{"formula": "cubic hafnium(IV) nitride", "case": "Cr-on-Hf substitution (Cr_Hf), 1 in 12", "xc": "HSE06 hybrid DFT", "substitution energy [eV]": 4.7}
{"formula": "La2IrRh3Ga4", "sg": "P-4m2, #115", "case": "neutral Rh monovacancy (V_Rh) (site 3 of 3), 30-atom cell", "xc": "r2SCAN meta-GGA", "average DOS within approximately ±0.4 eV of the Fermi level [states/eV per atom]": 0.521}
{"formula": "YBi7Ti6O24", "sg": "P1, #1", "xc": "r2SCAN meta-GGA", "bulk-to-shear modulus ratio": 1.61, "longitudinal wave velocity [km s⁻¹]": 4.63, "S-wave velocity V_S [km s⁻¹]": 2.70, "average sound speed v_avg [km s⁻¹]": 3.00, "Θ_D [K]": 381, "minimum lattice thermal conductivity [W/(m·K)]": 1.0}
{"formula": "VPt2Zn", "sg": "P4/mmm, #123", "xc": "r2SCAN meta-GGA", "zz component of the V electric-field-gradient tensor in its principal axis system [×10²¹ V/m²]": 3.66, "absolute value of the nuclear quadrupole coupling constant of vanadium [MHz]": 4.60, "highest pure quadrupole resonance frequency of vanadium [MHz]": 0.985, "zz component of the Zn electric-field-gradient tensor in its principal axis system [×10²¹ V/m²]": -0.76, "EFG asymmetry (Zn)": 0.55}
{"formula": "TbNbO4", "sg": "C2/c", "xc": "r2SCAN meta-GGA", "compression modulus [GPa]": 152}
{"formula": "C13H12N2O4S2", "sg": "P-1", "xc": "r2SCAN+rVV10", "energy above hull (E_hull) [meV atom⁻¹]": 317, "cohesive energy (E_coh) [eV atom⁻¹]": 4.86, "ρ_calc [g/cm^3]": 1.54}
{"formula": "PuSnCl5", "sg": "P21/m", "xc": "r2SCAN+rVV10", "magnetic moment on the plutonium atom [μ_B]": 4.69}
{"formula": "As2OS2", "sg": "P-1, #2", "xc": "r2SCAN+rVV10", "compression modulus [GPa]": 20}
{"formula": "Sc4ZrAu5", "sg": "Pmmm", "xc": "r2SCAN meta-GGA", "mean atoms-in-molecules (AIM) charge on Sc [e]": 1.66, "mean atoms-in-molecules (AIM) charge on Zr [e]": 1.51, "mean atoms-in-molecules (AIM) charge on Au [e]": -1.63}
{"formula": "AuPSe4", "sg": "P-1, #2", "case": "Bi-on-Se substitution (Bi_Se) (site 3 of 4), 1 in 24", "xc": "rVV10", "substitution energy [eV]": 0.5}
{"formula": "Ru5IrGa6", "sg": "Immm, #71", "xc": "r2SCAN meta-GGA", "imaginary dielectric function ε_2 (interband only) at 0.5 eV": 33, "imaginary dielectric function ε_2 (interband only) at 0.75 eV": 11, "imaginary dielectric function ε_2 (interband only) at 1 eV": 5.3, "imaginary dielectric function ε_2 (interband only) at 1.25 eV": 2.9, "imaginary dielectric function ε_2 (interband only) at 1.5 eV": 2.5, "imaginary dielectric function ε_2 (interband only) at 2 eV": 5.0}
{"formula": "Ni3Pd2Pt3", "sg": "Pmmm", "xc": "r2SCAN meta-GGA", "Ni 3d partial density of states at the Fermi level per eV per Ni atom": 1.65, "Pd 4d partial density of states at the Fermi level per eV per Pd atom": 0.78, "Pt 5d partial density of states at the Fermi level per eV per Pt atom": 0.79}
{"formula": "C6H8CoO4", "sg": "C2/c, #15", "xc": "r2SCAN+rVV10", "computed smallest direct band-gap energy E_g,dir [eV]": 1.39}
{"formula": "rhombohedral Fe2O3 (0001)/cubic AlSb (111)B", "xc": "r2SCAN+rVV10 with HSE06 band edges", "E_v(Fe2O3) - E_v(AlSb) [eV]": -1.96, "E_c(Fe2O3) - E_c(AlSb) [eV]": -0.07}
{"formula": "SrRu2O6", "sg": "P63/mcm, #193", "xc": "DFT (PBEsol)", "softest optical mode frequency at q = 0 (negative if unstable) [cm-1]": 56.34}
{"formula": "CsLiIn2Cl8", "sg": "R-3, #148", "xc": "r2SCAN+rVV10", "computed smallest direct band-gap energy E_g,dir [eV]": 4.12}
{"formula": "HfNi4Pd", "sg": "F-43m, #216", "xc": "r2SCAN meta-GGA", "unscreened Drude ħω_p [eV]": 3.21, "lowest plasmon energy [eV]": 9.42, "negative of the ratio of the real to the imaginary part of the permittivity at 633 nm": 0.45, "solar absorptance at zero transmittance [%]": 35, "visible light transmittance of a 10 nm film [%]": 23, "average imaginary part of the interband relative permittivity (800–2500 nm)": 62}
{"formula": "Li3RhH4", "sg": "Cmcm, #63", "xc": "HSE06 + SOC", "intrinsic Seebeck coefficient along the a axis at 600 K [μV K⁻¹]": -69, "intrinsic Seebeck coefficient along the a axis at 900 K [μV K⁻¹]": -34, "intrinsic Seebeck coefficient along the b axis at 600 K [μV K⁻¹]": -861, "intrinsic Seebeck coefficient along the b axis at 900 K [μV K⁻¹]": -598, "Seebeck tensor component S_cc at 600 K without doping [μV K⁻¹]": -737, "Seebeck tensor component S_cc at 900 K without doping [μV K⁻¹]": -529}
{"formula": "film of hexagonal Zr (0001) on cubic YAg (100), fit 4", "xc": "r2SCAN+rVV10", "work of separation W_sep [J/m2]": 2.78, "minimum distance across the interface d_min [angstrom]": 2.72, "contact potential difference V_CPD [eV]": 0.346}
{"formula": "NiAgAl3", "sg": "Cm, #8", "xc": "DFT-LDA", "average DOS within approximately ±0.2 eV of the Fermi level [states/eV per atom]": 0.311}
{"formula": "pyrochlore lutetium pyrogermanate", "sg": "Fd-3m, #227", "xc": "r2SCAN meta-GGA", "centroid of the Lu-projected phonon DOS [cm-1]": 125, "centroid of the Ge-projected phonon DOS [cm-1]": 288, "centroid of the O-projected phonon DOS [cm-1]": 487}
{"formula": "wurtzite ZnO", "sg": "P63mc", "case": "Al on Zn's site next to a vacancy of O", "xc": "HSE06 hybrid DFT", "E_bind (> 0 is attractive) for p-type limit, E_F = E_v [eV]": -1.06, "E_bind (> 0 is attractive) for E_F = E_v + E_g/2 [eV]": -1.06, "E_bind (> 0 is attractive) for n-type limit, E_F = E_c [eV]": -1.06, "E_bind (> 0 is attractive) for neutral defects [eV]": -1.06}
{"formula": "PrNiO2", "sg": "P4/mmm", "xc": "PBEsol+DMFT", "largest long-lived d-shell local moment in the paramagnetic state [μ_B]": 0.730, "largest instantaneous d-shell magnetic moment [μ_B]": 1.077}
{"formula": "Rb3K2CuAs2", "sg": "R-3m, #166", "xc": "r2SCAN+rVV10", "atomic volume [Å³ per atom]": 32}
{"formula": "Mg8Ga3", "sg": "P-1, #2", "xc": "r2SCAN meta-GGA", "density of states at the Fermi energy [per eV per atom]": 0.29}
{"formula": "Ca5Ge3O11", "sg": "P-1, #2", "case": "Ca-on-Ge antisite defect (Ca_Ge), site 2i at 0.45 0.43 0.27", "xc": "r2SCAN with HSE06 band edges", "remark": "further charges may be stable", "triple donor level (3+/2+) above E_v [eV]": 0.29, "triple donor level (3+/2+) below E_c [eV]": 4.90, "double donor level (2+/+) above E_v [eV]": 1.38, "double donor level (2+/+) below E_c [eV]": 3.81, "double acceptor level (-/2-) above E_v [eV]": 2.78, "double acceptor level (-/2-) below E_c [eV]": 2.41}
{"formula": "InMoO4", "sg": "P21/c", "xc": "r2SCAN+U", "constant-volume specific heat (Cv, 298 K) [kJ/(kg K)]": 0.414}
{"formula": "Zr5Ru19P12", "sg": "P-62m", "xc": "r2SCAN meta-GGA", "shear modulus G [GPa]": 93.4, "Young's modulus of elasticity [GPa]": 249, "Poisson ratio": 0.33, "ρ_calc [g/cm^3]": 8.90, "bulk modulus B [GPa]": 250, "A^U": 0.53}
{"formula": "LiSrB3S6", "sg": "Cc, #9", "xc": "r2SCAN meta-GGA", "conduction-band density-of-states effective mass [m0]": 7.4, "N_c at 300 K [per cm³]": 5.1e+20, "energy offset of the second conduction band from the first [eV]": 0.01, "m_h [m0]": 2.6, "hole density-of-states effective mass [m0]": 4.2, "N_v at 300 K [per cm³]": 2.2e+20}
{"formula": "Cu2FeGa", "sg": "P4/mmm, #123", "xc": "r2SCAN meta-GGA", "imaginary dielectric function ε_2 (interband only) at 3 eV": 12, "imaginary dielectric function ε_2 (interband only) at 5 eV": 9.0}
{"formula": "PtInTe4", "sg": "C2/m", "xc": "r2SCAN+rVV10", "energy width ΔE of the hyperbolic window [eV]": 0.00, "average imaginary part of the interband relative permittivity (800–2500 nm)": 30}
{"formula": "CsRbNpO4", "sg": "I4mm, #107", "case": "Mössbauer signal from 237Np nuclei", "xc": "r2SCAN meta-GGA", "Np IS vs. NpAl2 [mm/s]": -58}